DFT results

compound  theory  hole mobility in the ab plane at 300 K [cm2/V·s]  hole mobility parallel to c at T = 300 K [cm2/V·s]  hole mobility parallel to the applied stress at 300 K [cm2/V·s]  average hole mobility perpendicular to the stress at 300 K [cm2/V·s]
rhombohedral aluminium carbide  PBEsol on HSE06 bands + spin-orbit coupling  29.68  11.56  29.68  20.62